Calculated properties

A nanosheet of ordered Sb₂S₁.₅Se₁.₅ (space group Pmc2₁) (layer count 2) was studied in PBE+D3(BJ), where its cleavage energy equals 0.6 J/m².
Within PBE+D3(BJ), a sheet of HfTe2 (space group P-3m1) (4 layers) is found to have a cleavage energy of 0.5 J/m².
A sheet of Ga3Te2Se (space group Cm) (1 layer) was studied in PBE+D3(BJ), where its cleavage energy equals 0.3 J/m².
A nanosheet of 2H-tungsten(IV) sulfide (space group P6₃/mmc) (1 monolayer) was studied in rev-vdW-DF2, where its cleavage energy equals 0.4 J/m².
Within PBE+D3(BJ), a nanosheet of aluminum trichloride (AlCl₃) (space group C2/m) (layer count 2) is found to have a cleavage energy of 0.2 J/m².
Within DFT-LDA, a sheet of r-BN (space group R3m) (1 layer) is found to have a cleavage energy of 0.2 J/m².
A nanosheet of platinum disulphide (PtS₂) (space group P3̄m1) (1 monolayer) was studied in DFT-LDA, where its cleavage energy equals 0.3 J/m².
Within DFT-LDA, a nanosheet of SbGaSe₂Te (space group R3m) (layer count 2) is found to have a cleavage energy of 0.4 J/m².
A nanosheet of ordered In₀.₅Ga₀.₅Se (space group Cm) (layer count 2) was studied in PBE+D3(BJ), where its cleavage energy equals 0.3 J/m².
A nanosheet of ZrSeTe (space group P3m1) (layer count 3) was studied in vdW-DF-C09, where its cleavage energy equals 0.4 J/m².
Within MACE-MPA-0+D3(BJ) (machine-learned potential), a nanosheet of bismuth(III) bromide (BiBr₃) (space group P3̄1m) (layer count 2) is found to have a cleavage energy of 0.1 J/m².
Within PBE+D3(BJ), a sheet of HfSTe (space group P3m1) (1 layer) is found to have a cleavage energy of 0.4 J/m².